Simulation summary

- boron nitride (P-6m2, No. 187), ultrathin sheet, 2L: rev-vdW-DF2 cleavage energy 0.4 J m-2